Computed values

TaCu3Al2 (P63/mmc) by EAM (force field) (remark: doubtful: it relaxed to a cell whose proportions differ from the given one's by over 8%) → unit-cell volume (Z = 2) 173.2 Å³, volume per atom 14.43 Å³
RaHgTeS (Cmc21) by vdW-DF-cx → conventional cell volume (16 atoms) 534.4 Å³
Al6P4SbAs (Cm) by PET-OMat-S (machine-learned potential) → conventional cell volume 543.2 Å³, number of atoms in the cell 24
bridgmanite (MgSiO3) (Pnma) by rigid-ion Morse (force field) → unit-cell volume (20 atoms) 173.7 Å³, volume per atom 8.683 Å³
RbZr2N3 (I4/mmm) by r2SCANh → volume of the unit cell 191.5 Å³, number of formula units Z 2
ScW4B5 (Cmcm) by r²SCAN → volume of the unit cell (40 atoms) 424.4 Å³
NaNpBr4 (Imma) by r2SCAN+U → cell volume V (24 atoms) 890.9 Å³, volume per atom 37.12 Å³
TaWIr3Co3 (Amm2) by PBEsol → unit cell volume (16 atoms) 209.7 Å³
RaSnWO6 (Pc) by r²SCAN → cell volume 1153 Å³, number of atoms in the cell 72
In3GaAlAs5 (Cm) by SevenNet-l3i5 (machine-learned potential) → unit cell volume 543.9 Å³, number of formula units Z 2
Na2TlCuO2 (I4/mmm) by r2SCAN+rVV10 → unit cell volume (12 atoms) 189.7 Å³, volume per atom 15.81 Å³
RbAgBr2 (R-3m) by LDA → cell volume (hexagonal axes) 335.7 Å³, number of atoms in the cell 12